AgGaGeS4 (AGGS) (space group I-4) / r²SCAN / most intense Raman peak: 291 cm-1 / percentage of the total Raman spectral area in the strongest line: 47 / Raman efficiency (strongest line): 1800 ×10⁻⁹ per cm per sr / total Raman efficiency S_tot: 3900 ×10⁻⁹ per cm per sr / Tr(ε∞)/3: 5.75
ZrSn2F8 (space group C2/m) / r2SCAN+rVV10 / effective mass of electrons: 1.30 m₀
ZnPbCl4 (space group I4_1/amd) / r2SCAN+rVV10 / electric field gradient (EFG) Vzz at chlorine nuclei: 10.8 ×10²¹ V/m² / chlorine electric field gradient (EFG) asymmetry parameter: 0.72 / absolute value of the nuclear quadrupole coupling constant of chlorine: 21.3 MHz / max. NQR freq. (Cl): 11.5 MHz
ZrCoZnIn (space group F-43m) / r²SCAN / N(EF): 0.26 per eV per atom
ZnGdSbO (space group P4/nmm) / r²SCAN / E_hull: 0.0 meV per atom / cohesive energy per atom: 4.56 eV per atom / density: 7.53 g cm⁻³ / DFT+SOC formation energy: -1.837 eV per atom
orthorhombic Cu3AsS4, Si substitutional on As (Si_As), optimal growth conditions for forming the defect / r2SCAN with HSE06 band edges (remark: further charges may be stable) / ΔHf (EF = E_VBM + Eg/2): -0.18 eV
Ni2Pt3RuW2 (space group Fmmm) / PET-OMat-S (machine-learned potential) / bulk elastic modulus: 264 GPa
C20H20N6NiO10 (space group P-1) / r2SCAN+rVV10 / electric field gradient (EFG) Vzz at nickel nuclei: -9.21 ×10²¹ V/m² / nickel electric field gradient (EFG) asymmetry parameter: 0.35 / absolute value of the nuclear quadrupole coupling constant of nickel: 36.1 MHz / max. NQR freq. (Ni): 18.4 MHz
Ir2Ni15Y2 (space group R-3m) / r²SCAN / local magnetic moment on Y: -0.08 μ_B / local magnetic moment on Ir: 0.59 μ_B
Lu4Ba3O9 (space group R32), La substitutional on Ba (La_Ba), on the 3a site, fractional coordinates 0, 0, 0 / r2SCAN with HSE06 band edges (remark: The perfect crystal gains by a distortion that a defect or a carrier set off in another calculation, so it is probably unstable at 0 K, and these numbers are for the undistorted form) / 0–0 transition energy for hole capture starting from charge state 0: 4.19 eV / lattice reorganization energy λ (h⁺ capture, initial q = 0): 0.55 eV / mean phonon energy of the q → q + 1 hole-capture transition with q = 0: 45 meV / lower bound on the Huang–Rhys factor S for hole capture in charge state 0: 12.4 / classical nonradiative hole-trapping barrier (defect charge 0 before capture): 6.01 eV / emission maximum assuming radiative hole capture by a center of charge 0: 3.64 eV
InPd2Ca8 (space group C2/m) / r²SCAN / intraband plasma frequency: 2.50 eV / RMS Fermi velocity: 3.68 ×10⁵ m/s / interconnect figure of merit ρλ: 30.7 ×10⁻¹⁶ Ω m² / smallest intraband plasma frequency: 2.35 eV / maximum plasma energy ħω_p: 2.73 eV / ρλ product along the best axis: 26.6 ×10⁻¹⁶ Ω m²
Li2V3SbO8 (space group R-3m) / r2SCAN+U / hole eff. mass (ab plane): 14 m₀
LaCuOSe (space group P4/nmm), interstitial H, in the growth that favours it most / r2SCAN with HSE06 band edges (remark: further charges may be stable) / defect formation energy at the valence band maximum (q = +1): 0.90 eV / defect formation energy at the valence band maximum (q = -1): 3.30 eV
RbNaH2 (space group Amm2) / r²SCAN / atomic volume: 20.6 Å³ per atom
GaRhV (space group P-62m) / r2SCAN + spin-orbit coupling / MAE per unit volume: 0.40 MJ/m³ / magnetocrystalline anisotropy energy: 0.10 meV per magnetic atom
Mo3NbTiTa (space group P2/m), 1:1 superlattice / WC / DOS within ~0.4 eV of EF: 0.979 states/eV per atom
ZrBaN2 (space group P4/nmm), N vacancy (V_N), 2c site (0.25, 0.25, 0.68), most favorable growth conditions for this defect / r2SCAN with HSE06 band edges (remark: further charges may be stable) / defect formation energy at the valence band maximum (q = +2): -2.01 eV / defect formation energy at the valence band maximum (q = +1): -0.83 eV / defect formation energy at the valence band maximum (q = 0): 1.23 eV
BaCr2S4 (space group Pmmn), at 300 K / r²SCAN / grain-interior phonon thermal conductivity parallel to a at 100 nm grain size: 5.4 W m⁻¹ K⁻¹ / grain-interior phonon thermal conductivity parallel to b at 100 nm grain size: 1.8 W m⁻¹ K⁻¹ / lattice thermal conductivity along the c axis within a single 100 nm grain: 5.5 W m⁻¹ K⁻¹
ZrMg4Sc5 (space group P4/mmm) / r²SCAN / average Bader volume of Sc: 17.9 Å^3 / average Bader volume of Mg: 27.2 Å^3 / average Bader volume of Zr: 36.4 Å^3
KAsF6 (space group R-3m), O on F's site, in the growth that favours it most / r2SCAN with HSE06 band edges / defect formation energy at the valence band maximum (q = +2): -0.08 eV / defect formation energy at the valence band maximum (q = +1): 0.36 eV / defect formation energy at the valence band maximum (q = 0): 1.88 eV / defect formation energy at the valence band maximum (q = -1): 6.63 eV
RuBaP (space group P4/nmm) / r²SCAN / superconducting critical temperature Tc at μ* = 0.10: 0.00 K / superconducting critical temperature Tc at μ* = 0.16: 0.00 K
bixbyite indium oxide (space group Ia-3), N substitutional on O adjacent to the In vacancy (N_O–V_In) / HSE (remark: shallow levels aren't counted) / highest stable q: 4 e / q_min (most negative stable charge): 0 e
Na3InBr6 (space group P-31c) / r2SCAN+rVV10 / E_hull: 11 meV per atom / cohesive energy per atom: 2.97 eV per atom / density: 3.75 g cm⁻³
ZnFe2Au (space group P4/mmm) / PET-OMat-S (machine-learned potential) / atomic volume: 13.9 Å³ per atom
In2TlRbCl4 (space group P2/m), (010) plane strained biaxially by +3.6% / r²SCAN / lowest optical-branch frequency at the BZ center (negative for an imaginary mode): -64.30 cm-1 / one-third of the trace of the high-frequency dielectric tensor: 3.728 / long-wavelength refractive index n∞ averaged over polarisation directions: 1.931
In4As2S3 (space group Cc) / r2SCAN+rVV10 / density: 4.72 g cm⁻³ / decomposition energy ΔEd (compound minus competing phases): 61 meV per atom / cohesive energy per atom: 3.41 eV per atom
Cs2SrF4 (space group I4/mmm) / HSE (remark: without LO-TO splitting) / ω_max(Γ): 346 cm-1
Al2BaSi2 (space group Cmcm) / r²SCAN / number of 5p electrons per barium atom in filled states: 5.9 / barium 5p band centre (filled states only, Fermi level at zero): -14.22 eV / number of 3p electrons per aluminum atom in filled states: 2.2 / aluminum 3p band centre (filled states only, Fermi level at zero): -3.56 eV / number of 3p electrons per silicon atom in filled states: 3.2 / silicon 3p band centre (filled states only, Fermi level at zero): -3.29 eV
Pt3Ni (space group Imm2) / r²SCAN / electric field gradient (EFG) Vzz at nickel nuclei: 1.02 ×10²¹ V/m² / nickel electric field gradient (EFG) asymmetry parameter: 0.27 / absolute value of the nuclear quadrupole coupling constant of nickel: 4.00 MHz / max. NQR freq. (Ni): 2.02 MHz
SbPoBr (space group P3m1) / r2SCAN+rVV10 / n-type DOS effective mass: 0.11 m₀ / NC (300 K): 9.7e+17 cm⁻³ / E_CB2 − E_CB1: 0.91 eV / mh: 0.24 m₀ / m*_DOS,h: 0.23 m₀ / valence-band effective DOS at 300 K: 2.8e+18 cm⁻³
a-AlN, Ti substitutional on Al (Ti_Al) / HSE (remark: this method missed its lab check in oxides; a learned potential made the glass) / site-to-site standard deviation of the vertical transition level (+1 → 0) relative to the valence band maximum: 0.32 eV / site-to-site standard deviation of the vertical transition level (0 → +1) relative to the valence band maximum: 0.41 eV
Cu2YKO4 (space group P4/mmm) / r²SCAN / calculated band-gap energy: 0.25 eV